First-principles data

Compound & Space group & Case & Method & Lowest optical phonon at the zone centre (negative if imaginary) [cm⁻¹] \\
\hline
NbZr5C6 & P-3m1 & - & DFT (PBEsol) & 96.35 \\
β-MoGe2 & I4/mmm & +0.8% uniaxial strain along [001] & HSE06 hybrid DFT & 190.6 \\
CsScO2 & P6_3/mmc & on the lattice of CsLuO2 & DFT (PBEsol) & 33.64 \\
RuCu2Ag & F-43m & - & r2SCAN meta-GGA & 142.1 \\